DFT results

We ran r²SCAN on AlIn4Zn3Sr2 [P-4m2] and found that its optical dielectric constant (real part, 633 nm) is -4.3 and its imaginary dielectric function ε2(633 nm) is 26.
We ran r²SCAN on Au6Ag6Ca [Immm] and found that its optical dielectric constant (real part, 633 nm) is -14 and its imaginary dielectric function ε2(633 nm) is 6.9.
We ran r²SCAN on Pd3Se [Cmcm] and found that its optical dielectric constant (real part, 633 nm) is -1.2 and its imaginary dielectric function ε2(633 nm) is 20.
We ran r²SCAN on TiWMn2 [P4/mmm] and found that its optical dielectric constant (real part, 633 nm) is 20 and its imaginary dielectric function ε2(633 nm) is 45.